L21 Ru2MnSi was studied in GGA-PBEsol, where its current-weighted electron mean free path at 300 K equals 3.9 nm and its absolute spin polarisation of the current equals 0.0 %. Within GGA-PBEsol, Fe5Pt3 (Cmmm) is found to have a current-weighted electron mean free path at 300 K of 30 nm and a conductivity spin polarization (σ_maj − σ_min)/(σ_maj + σ_min) of 90 %.